* CaCdGe [P-62m]: MACE-MPA-0 (machine-learned potential) cell volume 210.4 Å³, number of atoms in the cell 9
* tetragonal TlInSe$_{2}$: PET-OMat-S (machine-learned potential) volume of the unit cell 477.6 Å³, number of formula units Z 4
* NbSiC2 [P63mc]: r²SCAN unit cell volume (8 atoms) 98.64 Å³
* Fe3Ir8 [C2/m]: r2SCAN+rVV10 volume of the conventional unit cell (Z = 2) 298.8 Å³
* CsRbGeBr$_{3}$Cl [#107]: GGA-PBEsol cell volume 501.2 Å³, number of atoms in the cell 14
* Sr$_{2}$MgS$_{3}$ (strontium magnesium sulfide) [#164]: r²SCAN unit cell volume (6 atoms) 144.1 Å³
* Er$_{2}$Si$_{2}$O$_{7}$ [#14]: r²SCAN volume of the unit cell (22 atoms) 276.8 Å³
* Ir$_{3}$Te$_{2}$ (iridium telluride) [#155]: GGA-PBEsol volume of the conventional unit cell (hexagonal axes) 295.4 Å³, number of formula units Z 3